{"compound": "tetragonal Zr4NiAu", "space_group": "P4/mcc", "method": "DFT (r2SCAN)", "interband ε2 (0.5 eV)": 150, "interband ε2 (0.75 eV)": 78, "interband ε2 (1 eV)": 60, "interband ε2 (1.25 eV)": 39, "interband ε2 (1.5 eV)": 28, "interband ε2 (2 eV)": 19}
{"compound": "orthorhombic TbGa", "space_group": "Cmcm", "method": "DFT (r2SCAN)", "net moment without 4f moments [μB per formula unit]": 0.25, "magnetisation without 4f moments [T]": 0.062, "spin polarisation at Fermi level percent without 4f moments": 36}
{"compound": "hexagonal LiSnP", "space_group": "P63mc", "method": "DFT (r2SCAN)", "volume [Å³ per atom]": 20.8}
{"compound": "tetragonal YTa3V2Fe12", "space_group": "I-4m2", "system": "u: 6.6, double counting: fixed, bands: pbesol, kelvin: 600", "method": "PBEsol+DMFT at 600 K with U = 6.6 eV and a fixed double counting", "magnetic ions' share of the states at the poorer edge of the gap by DMFT, taken as 0 if there is no gap or a wide band sets it [%]": 0.00}
{"compound": "tetragonal Ag2SiP2", "space_group": "I-42d", "method": "HSE06 + SOC", "undoped Seebeck coefficient (300 K) [μV/K]": -201, "undoped Seebeck coefficient (600 K) [μV/K]": -142, "undoped Seebeck coefficient (900 K) [μV/K]": -123}
{"compound": "hexagonal Th7Fe3", "space_group": "P63mc", "method": "DFT (r2SCAN)", "states at the Fermi level per eV per atom of its element (Th 6d)": 0.75, "states at the Fermi level per eV per atom of its element (Th 5f)": 0.25, "states at the Fermi level per eV per atom of its element (Fe 3d)": 0.70}
{"compound": "tetragonal NiOBr", "space_group": "P4/nmm", "method": "r2SCAN+U+rVV10", "quadrupole coupling size (O) [MHz]": 3.33, "highest NQR line (O) [MHz]": 1.00, "field gradient Vzz (Br) [×10²¹ V/m²]": -31.9, "field gradient's asymmetry (Br)": 0.03, "quadrupole coupling size (Br) [MHz]": 238, "highest NQR line (Br) [MHz]": 119}
{"compound": "monoclinic Ba2Pd6PtSb", "space_group": "C2/m", "method": "DFT (r2SCAN)", "states at the Fermi level [per eV per atom]": 0.40}
{"compound": "monoclinic Zn4Al3", "space_group": "C2/m", "method": "DFT (r2SCAN)", "plasma frequency [eV]": 8.06, "rms Fermi velocity [×10⁵ m/s]": 11.5, "resistivity times mean free path [×10⁻¹⁶ Ω m²]": 9.33, "lowest plasma frequency [eV]": 7.41, "highest plasma frequency [eV]": 8.59, "resistivity times mean free path along best axis [×10⁻¹⁶ Ω m²]": 8.67}
{"compound": "Ca2Ge3O8", "space_group": "C2/m", "system": "interstitial H, in the growth that favours it most", "method": "r2SCAN with HSE06 band edges", "remark": "further charges may be stable", "formation energy with Fermi level in mid gap [eV]": 0.42}
{"compound": "rhombohedral AlP3(11-20) surface", "space_group": "R-3m", "system": "10.6 Å film", "method": "hybrid DFT (HSE06)", "remark": "doubtful: it includes the strain energy of another functional's geometry", "surface energy [J/m²]": 0.72}
{"compound": "monoclinic Ga2S3", "space_group": "Cc", "system": "Ga on S's site, site 4a at 0.2 0.09 0.63", "method": "r2SCAN with HSE06 band edges", "remark": "further charges may be stable", "zero phonon line (hole capture at charge 0) [eV]": 1.65, "relaxation energy (hole capture at charge 0) [eV]": 0.52, "mean phonon energy (hole capture at charge 0) [meV]": 23, "lower bound on the Huang Rhys factor (hole capture at charge 0)": 22.5, "classical barrier to nonradiative capture (hole capture at charge 0) [eV]": 0.60, "emission peak if radiative (hole capture at charge 0) [eV]": 1.13}
{"compound": "rhombohedral Ba2MgB6O12", "space_group": "R-3", "method": "DFT (r2SCAN)", "electron Frohlich coupling": 2.81, "electron polaron binding [meV]": 157, "electron polaron mass [m_e]": 0.99, "hole Frohlich coupling": 7.73, "mean longitudinal polar phonon [meV]": 53}
{"compound": "cubic LiRhNiIn", "space_group": "F-43m", "method": "hybrid DFT (HSE06)", "density of states within about 0.2 eV of the Fermi level [states/eV per atom]": 0.299, "mean Fermi velocity [10⁵ m/s]": 6.829, "shear modulus (Hill average) [GPa]": 47.98, "Young's modulus (Hill average) [GPa]": 127.7, "elastic constant C11 [GPa]": 166.9, "elastic constant C12 [GPa]": 105.4}
{"compound": "CsLaGeSe4", "space_group": "P21", "method": "r2SCAN+rVV10 shifted to the HSE06 gap", "theoretical onset above band gap [eV]": 0.25, "onset of direct absorption at 10 per μm [eV]": 3.44, "direct absorption at 589 nm [per μm]": 0.00, "efficiency of an ideal solar cell 0.5 μm thick by direct absorption [%]": 6.4}
{"compound": "HfBr4", "space_group": "P2/c", "method": "r2SCAN+rVV10", "electron density of states mass [m_e]": 5.5, "effective density of conduction states at 300 K [per cm³]": 3.3e+20, "distance to the next conduction band [eV]": 0.00, "hole mass [m_e]": 1.9, "hole density of states mass [m_e]": 2.8, "effective density of valence states at 300 K [per cm³]": 1.2e+20}
{"compound": "amorphous As31Ge16Se53", "method": "r2SCAN+rVV10", "remark": "a learned potential made the glass", "harmonic heat capacity (100 K) [J/(g K)]": 0.220, "harmonic heat capacity (150 K) [J/(g K)]": 0.266, "harmonic heat capacity (200 K) [J/(g K)]": 0.288, "harmonic heat capacity (250 K) [J/(g K)]": 0.300, "harmonic heat capacity (300 K) [J/(g K)]": 0.307, "harmonic heat capacity (400 K) [J/(g K)]": 0.315}
{"compound": "rhombohedral Zr2B", "space_group": "R-3m", "method": "DFT (r2SCAN)", "plasma energy [eV]": 3.7, "root mean square Fermi speed [×10⁶ m/s]": 0.41, "states of both spins at Fermi level [per eV per atom]": 0.52, "electron phonon coupling lambda": 0.53, "transport electron phonon coupling": 0.53, "phonon energy below which half of the transport coupling lies [meV]": 16}
{"compound": "tetragonal VPdZn6", "space_group": "P4/mmm", "system": "double counting: fixed, bands: r2scan, kelvin: 600", "method": "r2SCAN+DMFT at 600 K with a fixed double counting", "magnetic ions' share of the states at the poorer edge of the gap by DMFT, taken as 0 if there is no gap or a wide band sets it [%]": 0.00}
{"compound": "orthorhombic Sr2Ta2O7 (010) covered by tetragonal ZnGeAs2 (110)", "method": "r2SCAN+rVV10", "work of separation [J/m²]": 0.685, "shortest distance across [Å]": 2.02, "interface dipole [eV]": 1.43}
{"compound": "monoclinic KBa2ReO6", "space_group": "P21/c", "method": "DFT (r2SCAN)", "energy above hull [meV/atom]": 0.0, "cohesive energy [eV/atom]": 5.43, "density [g/cm³]": 6.07, "formation energy with spin-orbit coupling [eV/atom]": -2.468}
{"compound": "triclinic Ag3V4O12", "space_group": "P1", "method": "DFT (r2SCAN)", "volume [Å³ per atom]": 12.8}
{"compound": "LaCrS3", "space_group": "Pnma", "method": "PBEsol+SOC", "largest spin moment on one atom [μB]": 2.867, "largest orbital moment on one atom, in size [μB]": 0.021}
{"compound": "fergusonite YNbO4", "space_group": "C2/c", "system": "holes", "method": "r2SCAN + SOC", "highest power factor over relaxation time (300 K) [×10¹⁰ W/(m K² s)]": 9.9, "highest power factor over relaxation time (600 K) [×10¹⁰ W/(m K² s)]": 24, "highest power factor over relaxation time (900 K) [×10¹⁰ W/(m K² s)]": 31}